First-principles data

Task: estimate the HSE06+SOC result for p-type carriers in bismuth scandate (#161).
Answer: thermoelectric power (TEP) at 300 K with doping of 1e+18 per cubic centimetre 764 uV/K, thermoelectric power (TEP) at 300 K with doping of 1e+19 per cubic centimetre 566 uV/K, thermoelectric power (TEP) at 300 K with doping of 1e+20 per cubic centimetre 370 uV/K and thermoelectric power (TEP) at 300 K with doping of 1e+21 per cubic centimetre 186 uV/K

Task: estimate the HSE06+SOC result for negative charge carriers (e⁻) in MoBa₃O₆ (#148).
Answer: thermoelectric power (TEP) at 300 K with doping of 1e+18 per cubic centimetre -625 uV/K, thermoelectric power (TEP) at 300 K with doping of 1e+19 per cubic centimetre -427 uV/K, thermoelectric power (TEP) at 300 K with doping of 1e+20 per cubic centimetre -234 uV/K and thermoelectric power (TEP) at 300 K with doping of 1e+21 per cubic centimetre -67 uV/K

Q: What does r2SCAN+SOC give for p-type carriers in BiTeO₄ (#5)?
A: The thermoelectric power (TEP) at 300 K with doping of 1e+18 per cubic centimetre is 653 uV/K, the thermoelectric power (TEP) at 300 K with doping of 1e+19 per cubic centimetre is 455 uV/K, the thermoelectric power (TEP) at 300 K with doping of 1e+20 per cubic centimetre is 260 uV/K and the thermoelectric power (TEP) at 300 K with doping of 1e+21 per cubic centimetre is 86 uV/K.

Q: What does r2SCAN+SOC give for electrons in LiBO2 (I-42d)?
A: The thermoelectric power (TEP) at 300 K with doping of 1e+18 per cubic centimetre is -414 uV/K, the thermoelectric power (TEP) at 300 K with doping of 1e+19 per cubic centimetre is -222 uV/K and the thermoelectric power (TEP) at 300 K with doping of 1e+20 per cubic centimetre is -73 uV/K.

Task: estimate the r2SCAN+SOC result for p-type carriers in Bi₂GeO₅ (#36).
Answer: thermoelectric power (TEP) at 300 K with doping of 1e+18 per cubic centimetre 617 uV/K, thermoelectric power (TEP) at 300 K with doping of 1e+19 per cubic centimetre 420 uV/K, thermoelectric power (TEP) at 300 K with doping of 1e+20 per cubic centimetre 229 uV/K and thermoelectric power (TEP) at 300 K with doping of 1e+21 per cubic centimetre 91 uV/K

Task: estimate the r2SCAN+SOC result for holes in BaSr2O3 (P-3m1).
Answer: thermoelectric power (TEP) at 300 K with doping of 1e+18 per cubic centimetre 743 uV/K, thermoelectric power (TEP) at 300 K with doping of 1e+19 per cubic centimetre 545 uV/K, thermoelectric power (TEP) at 300 K with doping of 1e+20 per cubic centimetre 352 uV/K and thermoelectric power (TEP) at 300 K with doping of 1e+21 per cubic centimetre 189 uV/K

Task: estimate the HSE06+SOC result for negative charge carriers (e⁻) in Cu₂YLaO₂S₂ (#99).
Answer: thermoelectric power (TEP) at 300 K with doping of 1e+18 per cubic centimetre -385 uV/K

Task: estimate the r2SCAN+SOC result for p-type carriers in ZnBeGe₂As₄ (#82) (remark: The undoped crystal's own electrons and holes change the coefficient by 10 μV/K or more up to 10¹⁸ per cm³ at 900 K, and the second set's often at heavier doping and lower temperature too. Those values hang on the gap, and on giving electrons and holes the same relaxation time. r2SCAN usually makes a gap too narrow. HSE06 gives these bands a gap of 1.20 eV).
Answer: thermoelectric power (TEP) at 300 K with doping of 1e+18 per cubic centimetre 428 uV/K, thermoelectric power (TEP) at 300 K with doping of 1e+19 per cubic centimetre 242 uV/K, thermoelectric power (TEP) at 300 K with doping of 1e+20 per cubic centimetre 100 uV/K and thermoelectric power (TEP) at 300 K with doping of 1e+21 per cubic centimetre 37 uV/K